First-principles data

Calculations on Li3(B2H7)(BH4)2 (#1) with r2SCAN meta-GGA yield a cell volume per atom of 8 Å3/atom.
With r2SCAN meta-GGA, we obtain for Ge a calculated band gap of 0.4 eV.
With r2SCAN meta-GGA, we obtain for PdAg2O (#63) a density of 9.456 g/cm³, an average distance from each atom to its closest neighbor of 2.219 Å, an a-axis lattice constant of 7.930 Å, a lattice parameter b of 5.376 Å, a length of lattice vector c of 5.572 Å and an average O-site bond length (6 nearest neighbors) of 2.350 Å.
With r2SCAN meta-GGA, we obtain for Ti4WIr3 (#139) a 450 nm reflectance of 60 %, a 550 nm reflectance of 64 %, a 633 nm reflectance of 62 % and a 650 nm reflectance of 61 %.
Calculations on C13H15CuN3O6S (P-1) with r2SCAN+rVV10 yield a cell volume per atom of 9 Å3/atom.
With r2SCAN meta-GGA, we obtain for Y2ScPt4Ga3 (#115) a C11 of 151 GPa, a C12 of 128 GPa, a C13 of 111 GPa, a C33 of 209 GPa, a C44 of 24.9 GPa and a C66 of 70.6 GPa.
Calculations on anhydrite (CaSO4) (Cmcm) with r2SCAN meta-GGA yield a vib. free energy (50 K) of 91 meV atom⁻¹, a vib. free energy (100 K) of 90 meV atom⁻¹, a vib. free energy (200 K) of 81 meV atom⁻¹, a vib. free energy (298 K) of 66 meV atom⁻¹, a vib. free energy (600 K) of -12 meV atom⁻¹ and a vib. free energy (1000 K) of -166 meV atom⁻¹.
Calculations on RhCu2 (#164) with HISS yield a min. optical phonon freq. at Γ (imag. as negative) of 97.44 cm^-1.
With r2SCAN meta-GGA, we obtain for ZrIrP (Pnma) an enthalpy of formation of -1.3 eV per atom.
With r2SCAN meta-GGA, we obtain for Ga6Al2PNAs6 (#38) a mean density of states in a window of roughly ±0.4 eV centred on EF of 0.038 states/eV per atom and a ΔE_mix vs. Pmm2 Ga3AlPAs3 and Pmm2 Ga3AlNAs3 of -3.439 meV atom⁻¹.
With r2SCAN meta-GGA, we obtain for La2Pd3AuGa4 (#115) a 450 nm reflectance of 50 %, a 550 nm reflectance of 59 %, a 633 nm reflectance of 63 % and a 650 nm reflectance of 64 %.
Calculations on MgTiNi2Bi2 (#122) (600 K) with r2SCAN meta-GGA yield a phonon frequency below which 50% of the heat is carried of 52 cm^-1 and a phonon frequency below which 90% of the heat is carried of 89 cm^-1.